First-principles data

monoclinic Ge2La3Pt4 (C2/m); DFT (r2SCAN); interband contribution to ε_2 at 0.5 eV 76; interband contribution to ε_2 at 0.75 eV 53; interband contribution to ε_2 at 1 eV 35; interband contribution to ε_2 at 1.25 eV 26; interband contribution to ε_2 at 1.5 eV 23; interband contribution to ε_2 at 2 eV 13
Sc4Ru3Ag (P4/mmm); DFT (r2SCAN); interband contribution to ε_2 at 0.5 eV 66; interband contribution to ε_2 at 0.75 eV 38; interband contribution to ε_2 at 1 eV 33; interband contribution to ε_2 at 1.25 eV 23; interband contribution to ε_2 at 1.5 eV 18; interband contribution to ε_2 at 2 eV 15
AgSnTeSe4 (Imma); r²SCAN+rVV10; interband contribution to ε_2 at 3 eV 21; interband contribution to ε_2 at 5 eV 6.2
orthorhombic Au4SiSr (Cmcm); DFT (r2SCAN); interband contribution to ε_2 at 3 eV 7.0; interband contribution to ε_2 at 5 eV 4.6
AgNb3S6 (P63/mcm); DFT (r2SCAN); interband contribution to ε_2 at 3 eV 13; interband contribution to ε_2 at 5 eV 12
tetragonal In2MgPt9 (P4/mmm); DFT (r2SCAN); interband contribution to ε_2 at 3 eV 13; interband contribution to ε_2 at 5 eV 6.4
TaV2Pt (P42/mmc); DFT (r2SCAN); interband contribution to ε_2 at 3 eV 18; interband contribution to ε_2 at 5 eV 10
La2PdPtSi4 (Amm2); DFT (r2SCAN); interband contribution to ε_2 at 0.5 eV 47; interband contribution to ε_2 at 0.75 eV 34; interband contribution to ε_2 at 1 eV 24; interband contribution to ε_2 at 1.25 eV 18; interband contribution to ε_2 at 1.5 eV 17; interband contribution to ε_2 at 2 eV 16
trigonal BiNi2Te3 (P-3m1); r²SCAN+rVV10; interband contribution to ε_2 at 3 eV 10; interband contribution to ε_2 at 5 eV 5.9
Sc2HfP (Cmcm); DFT (r2SCAN); interband contribution to ε_2 at 0.5 eV 38; interband contribution to ε_2 at 0.75 eV 31; interband contribution to ε_2 at 1 eV 23; interband contribution to ε_2 at 1.25 eV 19; interband contribution to ε_2 at 1.5 eV 17; interband contribution to ε_2 at 2 eV 20
La6PtZn5 (Cmmm); DFT (r2SCAN); interband contribution to ε_2 at 0.5 eV 71; interband contribution to ε_2 at 0.75 eV 47; interband contribution to ε_2 at 1 eV 34; interband contribution to ε_2 at 1.25 eV 29; interband contribution to ε_2 at 1.5 eV 25; interband contribution to ε_2 at 2 eV 21
orthorhombic GaLu3Se2 (Immm); DFT (r2SCAN); interband contribution to ε_2 at 0.5 eV 19; interband contribution to ε_2 at 0.75 eV 21; interband contribution to ε_2 at 1 eV 20; interband contribution to ε_2 at 1.25 eV 16; interband contribution to ε_2 at 1.5 eV 13; interband contribution to ε_2 at 2 eV 10
tetragonal GePrTi (P4/nmm); DFT (r2SCAN); interband contribution to ε_2 at 3 eV 11; interband contribution to ε_2 at 5 eV 9.1
monoclinic Ca3LaTe6Y2 (C2/m); r²SCAN+rVV10; interband contribution to ε_2 at 3 eV 3.0; interband contribution to ε_2 at 5 eV 8.9
hexagonal C2Nb4SeSn (P-6m2); DFT (r2SCAN); interband contribution to ε_2 at 0.5 eV 51; interband contribution to ε_2 at 0.75 eV 42; interband contribution to ε_2 at 1 eV 48; interband contribution to ε_2 at 1.25 eV 34; interband contribution to ε_2 at 1.5 eV 31; interband contribution to ε_2 at 2 eV 18
hexagonal Au2Ga2LaZr (P-6m2); DFT (r2SCAN); interband contribution to ε_2 at 3 eV 14; interband contribution to ε_2 at 5 eV 9.8
YAu4Zn2Al (R-3m); DFT (r2SCAN); interband contribution to ε_2 at 3 eV 11; interband contribution to ε_2 at 5 eV 5.9
Sc3AgGa12 (P4/mmm); DFT (r2SCAN); interband contribution to ε_2 at 0.5 eV 98; interband contribution to ε_2 at 0.75 eV 73; interband contribution to ε_2 at 1 eV 75; interband contribution to ε_2 at 1.25 eV 64; interband contribution to ε_2 at 1.5 eV 51; interband contribution to ε_2 at 2 eV 35
Sc4GeAs2S (P2/m); DFT (r2SCAN); interband contribution to ε_2 at 3 eV 11; interband contribution to ε_2 at 5 eV 7.7
orthorhombic Al5MgNi6 (Immm); DFT (r2SCAN); interband contribution to ε_2 at 3 eV 11; interband contribution to ε_2 at 5 eV 8.3
CaAu2Ga6 (P4/mmm); DFT (r2SCAN); interband contribution to ε_2 at 3 eV 13; interband contribution to ε_2 at 5 eV 3.0
tetragonal InNi5Zn4 (P4/mmm); DFT (r2SCAN); interband contribution to ε_2 at 0.5 eV 41; interband contribution to ε_2 at 0.75 eV 28; interband contribution to ε_2 at 1 eV 23; interband contribution to ε_2 at 1.25 eV 20; interband contribution to ε_2 at 1.5 eV 15; interband contribution to ε_2 at 2 eV 11
tetragonal AlMgZr2 (P4/mmm); DFT (r2SCAN); interband contribution to ε_2 at 3 eV 13; interband contribution to ε_2 at 5 eV 6.0
hexagonal AlN2STi4 (P-6m2); DFT (r2SCAN); interband contribution to ε_2 at 3 eV 12; interband contribution to ε_2 at 5 eV 9.6